First-principles data

Ba2Ti4O9F2 (#12), sulfur dopant on a fluorine site (S_F), in the growth regime where the defect forms most readily / r²SCAN with HSE06 band edges (remark: further charges may be stable) / formation energy in the +3 charge state with the Fermi level at the valence band maximum -4.38 eV / formation energy in the +2 charge state with the Fermi level at the valence band maximum -1.77 eV / formation energy in the 0 charge state with the Fermi level at the valence band maximum 3.36 eV / formation energy in the -1 charge state with the Fermi level at the valence band maximum 5.69 eV
Ca5Bi3F (#140), fluorine antisite on the bismuth site (F_Bi), Wyckoff site 8h, x = 0.34, y = 0.84, z = 0, growth conditions giving the lowest defect formation energy / r²SCAN+rVV10 with HSE06 band edges (remark: further charges may be stable) / formation energy in the +2 charge state with the Fermi level at the valence band maximum 0.85 eV / formation energy in the 0 charge state with the Fermi level at the valence band maximum 1.32 eV
YSbS3 (#11), magnesium dopant on an yttrium site (Mg_Y), in the growth regime where the defect forms most readily / r²SCAN+rVV10 with HSE06 band edges / formation energy in the +1 charge state with the Fermi level at the valence band maximum 1.21 eV / formation energy in the 0 charge state with the Fermi level at the valence band maximum 1.12 eV / formation energy in the -1 charge state with the Fermi level at the valence band maximum 1.14 eV
C8H20Cl4N2Pb (P21/c), O on Cl's site, site 4e at 0.23 0.07 0.15, in equilibrium with the phases into which the crystal would decompose / r²SCAN+rVV10 with HSE06 band edges (remark: further charges may be stable; By its imaginary polar vibration the perfect crystal would distort at 0 K, and these numbers are for the undistorted form) / formation energy in the +1 charge state with the Fermi level at the valence band maximum 2.56 eV / formation energy in the 0 charge state with the Fermi level at the valence band maximum 1.94 eV / formation energy in the -1 charge state with the Fermi level at the valence band maximum 2.94 eV
ordered Cd0.5Zn0.5Te (#115), aluminum dopant on a zinc site (Al_Zn), in the growth regime where the defect forms most readily / r²SCAN+rVV10 with HSE06 band edges / formation energy in the +1 charge state with the Fermi level at the valence band maximum -0.86 eV / formation energy in the 0 charge state with the Fermi level at the valence band maximum 0.94 eV / formation energy in the -1 charge state with the Fermi level at the valence band maximum 3.29 eV
ordered GaAs0.25P0.75 (#215), arsenic monovacancy (V_As), in the growth regime where the defect forms most readily / r²SCAN with HSE06 band edges (remark: further charges may be stable) / formation energy in the -3 charge state with the Fermi level at the valence band maximum 7.58 eV
half-Heusler TiCoSb, interstitial hydrogen (H_i), in the growth regime where the defect forms most readily / r²SCAN with HSE06 band edges / formation energy in the +1 charge state with the Fermi level at the valence band maximum 0.61 eV / formation energy in the 0 charge state with the Fermi level at the valence band maximum 1.99 eV / formation energy in the -1 charge state with the Fermi level at the valence band maximum 3.38 eV
Ca3TeO6 (#14), tellurium antisite on the calcium site (Te_Ca), 2a site at x = 0, y = 0, z = 0, growth conditions giving the lowest defect formation energy / r²SCAN with HSE06 band edges (remark: further charges may be stable) / formation energy in the -2 charge state with the Fermi level at the valence band maximum 11.65 eV